| crystal | space group | theory | remark | enthalpy of formation [eV/atom] |
|---|---|---|---|---|
| BiRhSe | P213 | r2SCAN | - | -0.48 |
| Ru3ReSi4 | Im-3m | r2SCAN | - | -0.53 |
| AlW6Si | Pm-3 | r2SCAN | - | -0.08 |
| NbTiHf2C4 | P2/m | r2SCAN | - | -0.95 |
| TaHf2S2Se4 | P3m1 | MACE-MPA-0 (machine-learned potential) | doubtful: it includes the strain energy of another functional's geometry | -1.20 |
| Ca2PdAl3 | R-3m | TM | - | -0.49 |
| Pb2HgS3 | Immm | PET-OMat-S (machine-learned potential) | - | -0.33 |
| Rh3NbZr4 | P4/mmm | r2SCAN | - | -0.61 |
| half-Heusler NiScSb | F-43m | r2SCAN | - | -0.99 |
| Zr2O | P42/mnm | r2SCAN | - | -1.94 |
| C14H16N2O3 | P-1 | r²SCAN+rVV10 | - | -0.18 |
| ZnSrSiS4 | Ama2 | HSE06 | - | -1.31 |